Formula; Space group; Case; Method; Remark; Result
CsCeCoSe3; Cmcm, no. 63; -; r2SCAN+rVV10; -; "absolute value of eQV_zz/h at the cobalt nucleus 11.3 MHz; highest NQR transition frequency for Co 2.19 MHz"
Y4AsTe3; Cmmm, no. 65; -; r2SCAN+rVV10; -; "occupied Te 5s band center relative to the Fermi level -12.77 eV; Te 5p orbital occupancy per atom 4.6; occupied Te 5p band center relative to the Fermi level -4.42 eV"
Cs2KFe(CN)6; P21/c; -; r2SCAN meta-GGA; without LO-TO splitting; top zone-centre optical mode 2181 cm-1
ErAu (111) surface; Pm-3m, no. 221; half a plane of Au termination above Er; r2SCAN meta-GGA; -; surface energy per unit area 1.23 J/m^2